tetragonal LaFe2P2 (No. 139) by GGA-PBEsol -> wavenumber of the lowest-lying optical phonon at the Brillouin zone centre (negative if imaginary) 133.4 cm^-1, average linear CTE at room temperature 7.782 10⁻⁶/K, mean Gruneisen parameter ⟨γ⟩ (300 K) 1.208, isobaric heat capacity at room temperature 110.70 J/(mol K), S at 298.15 K 126.95 J/(mol K)
hexagonal Na2S (No. 189) by PBEsol, harmonic, at constant volume -> isochoric heat capacity at T = 298 K from harmonic lattice dynamics (DFT-PBEsol) 70.8 J/(mol K); vs experiment: Na2S (Fm-3m): heat capacity = 79.45 J/(mol K) (298 K)
rhombohedral CdGeN2 (No. 166) by PET-OMAD-S (machine-learned potential) -> wavenumber of the lowest-lying optical phonon at the Brillouin zone centre (negative if imaginary) 89.07 cm^-1, average linear CTE at room temperature 10.53 10⁻⁶/K, linear thermal expansion coefficient perpendicular to the c axis at room temperature 15.40 10⁻⁶/K, linear expansion coefficient α∥c at room temperature 0.765 10⁻⁶/K, mean Gruneisen parameter ⟨γ⟩ (300 K) 1.875, isobaric heat capacity at room temperature 82.52 J/(mol K)
hexagonal Zr5CoPb3 (No. 193) by a learned potential, quasi-harmonic to first order, at constant pressure, on a structure that the potential relaxed and DFT didn't -> Cp at room temperature (MLIP) 219.6 J/(mol K)
tetragonal AgTmTe2 by PBEsol, harmonic -> vibrational entropy at 298 K (PBEsol) 189.6 J/(mol K), lowest cell-doubling zone-boundary phonon frequency from PBEsol (imaginary frequencies given as negative) 30 cm^-1, highest zone-centre vibrational frequency in PBEsol neglecting LO–TO splitting 153 cm^-1, average phonon frequency (PBEsol) 95 cm^-1, PBEsol zero-point energy 17.7 meV per atom, edge ratio ν_high/ν_low of the lowest-frequency vibrational band gap calculated with PBEsol (1 if no gap opens) 1
tetragonal RuIr (No. 123) by PET-OMAD-S (machine-learned potential) -> average linear CTE at room temperature 6.560 10⁻⁶/K, mean Gruneisen parameter ⟨γ⟩ (300 K) 2.371, isobaric heat capacity at room temperature 47.88 J/(mol K), S at 298.15 K 63.34 J/(mol K)
monoclinic Ni3VS4 (No. 12), double counting: fixed, kelvin: 600 by PBEsol+DMFT at 600 K with a fixed double counting -> magnetic-ion contribution to the states at the poorer edge of the DMFT gap (0 if there is no gap or a wide band sets it) 0.0 %, electronic heat capacity coefficient by DMFT 57.6 mJ/(mol K²)
cubic ZrTi3C4 (No. 221) by PET-OMAD-S (machine-learned potential) -> average linear CTE at room temperature 5.124 10⁻⁶/K, mean Gruneisen parameter ⟨γ⟩ (300 K) 1.245, isobaric heat capacity at room temperature 146.64 J/(mol K), S at 298.15 K 118.40 J/(mol K)
GaAl3O6 (R3), temperature: 300 by PET-OMAD, anharmonic (SCPH), at 300 K, on a structure that the potential relaxed and DFT didn't -> mean atomic volume at room temperature by SCPH with a machine-learned force field (MLFF) 8.95 Å³/atom, lattice vibrational entropy at room temperature (SCPH, ML force field) 124 J/(mol K)
rhombohedral LiSbTe2 (No. 166) by PET-OMAD-S (machine-learned potential) -> wavenumber of the lowest-lying optical phonon at the Brillouin zone centre (negative if imaginary) 51.87 cm^-1, average linear CTE at room temperature 32.81 10⁻⁶/K, linear thermal expansion coefficient perpendicular to the c axis at room temperature 37.46 10⁻⁶/K, linear expansion coefficient α∥c at room temperature 23.51 10⁻⁶/K, mean Gruneisen parameter ⟨γ⟩ (300 K) 1.998, isobaric heat capacity at room temperature 102.36 J/(mol K)
In2GaAlAs4 (P-42m) by GGA-PBEsol -> wavenumber of the lowest-lying optical phonon at the Brillouin zone centre (negative if imaginary) 49.29 cm^-1, average linear CTE at room temperature 4.501 10⁻⁶/K, mean Gruneisen parameter ⟨γ⟩ (300 K) 0.555, isobaric heat capacity at room temperature 186.56 J/(mol K), S at 298.15 K 280.96 J/(mol K)
CsCl-type ZrZn by PET-OMAD-S (machine-learned potential) -> average linear CTE at room temperature 9.983 10⁻⁶/K, mean Gruneisen parameter ⟨γ⟩ (300 K) 1.495, isobaric heat capacity at room temperature 48.34 J/(mol K), S at 298.15 K 72.76 J/(mol K)
ε-Ag3Sn by PBEsol, quasi-harmonic to first order, at constant pressure, with the electrons' part, if any -> Cp at room temperature (PBEsol) 103.6 J/(mol K)
monoclinic LiAlF4 (No. 14) by a learned potential, harmonic, on a structure that the potential relaxed and DFT didn't -> upper-to-lower edge frequency ratio of the lowest phonon band gap (machine-learning potential, 1 if no gap) 1, vibrational zero-point energy calculated with a machine learning force field 68.9 meV per atom, S_vib (298 K, MLIP) 101.4 J/(mol K)
Fe3O4 (I41/amd) by r2SCAN+U, harmonic, at constant volume -> r2SCAN+U harmonic constant-volume heat capacity at 298 K 137.2 J/(mol K); vs experiment: Fe3O4 (magnetite, Fd-3m): heat capacity = 148 J/(mol K) (293 K)
cubic HoHg (No. 221) by r2SCAN, harmonic, at constant volume -> harmonic heat capacity CV at 298 K (r2SCAN) 49.4 J/(mol K)
tetragonal Li2CaSnS4 (No. 121) by a learned potential, harmonic, on a structure that the potential relaxed and DFT didn't -> upper-to-lower edge frequency ratio of the lowest phonon band gap (machine-learning potential, 1 if no gap) 1.3, vibrational zero-point energy calculated with a machine learning force field 43.2 meV per atom, S_vib (298 K, MLIP) 226.4 J/(mol K)
Heusler LuNi2Sn (No. 225) by PET-OMAD-S (machine-learned potential) -> wavenumber of the lowest-lying optical phonon at the Brillouin zone centre (negative if imaginary) 97.19 cm^-1, average linear CTE at room temperature 16.91 10⁻⁶/K, mean Gruneisen parameter ⟨γ⟩ (300 K) 2.504, isobaric heat capacity at room temperature 100.56 J/(mol K), S at 298.15 K 163.96 J/(mol K)
Ga3P2As (P3m1) by PET-OMAD-S (machine-learned potential) -> wavenumber of the lowest-lying optical phonon at the Brillouin zone centre (negative if imaginary) 59.47 cm^-1, average linear CTE at room temperature 5.018 10⁻⁶/K, linear thermal expansion coefficient perpendicular to the c axis at room temperature 6.263 10⁻⁶/K, linear expansion coefficient α∥c at room temperature 2.529 10⁻⁶/K, mean Gruneisen parameter ⟨γ⟩ (300 K) 0.621, isobaric heat capacity at room temperature 135.00 J/(mol K)
tetragonal Sc2SbP (No. 123) by PET-OMAD-S (machine-learned potential) -> average linear CTE at room temperature 10.56 10⁻⁶/K, mean Gruneisen parameter ⟨γ⟩ (300 K) 1.507, isobaric heat capacity at room temperature 94.12 J/(mol K), S at 298.15 K 124.00 J/(mol K)
orthorhombic Ba7Sr (No. 65) by PBEsol, quasi-harmonic to first order, at constant pressure, with the electrons' part, if any -> Cp at room temperature (PBEsol) 208.0 J/(mol K)
K4ZnAs2 (R-3m) by GGA-PBEsol -> average linear CTE at room temperature 26.76 10⁻⁶/K, linear thermal expansion coefficient perpendicular to the c axis at room temperature 34.19 10⁻⁶/K, linear expansion coefficient α∥c at room temperature 11.88 10⁻⁶/K, mean Gruneisen parameter ⟨γ⟩ (300 K) 1.170, isobaric heat capacity at room temperature 174.51 J/(mol K), S at 298.15 K 316.26 J/(mol K)
tetragonal ThIr2BeB (No. 107), element: Ir by PBEsol, harmonic, at constant volume -> isochoric heat capacity at T = 298 K from harmonic lattice dynamics (DFT-PBEsol) 105.0 J/(mol K)
rocksalt BaSe (No. 225) by DFT-LDA -> average linear CTE at room temperature 12.54 10⁻⁶/K, mean Gruneisen parameter ⟨γ⟩ (300 K) 1.410, isobaric heat capacity at room temperature 49.64 J/(mol K), S at 298.15 K 89.38 J/(mol K); vs experiment: standard entropy = 89.6 J/(mol K) (298 K)